Computed values

formula & space group & functional & theoretical energy gap for one spin direction [eV] \\
\hline
AlMnAg$_{2}$S$_{4}$ & #82 & HSE & 3.70 \\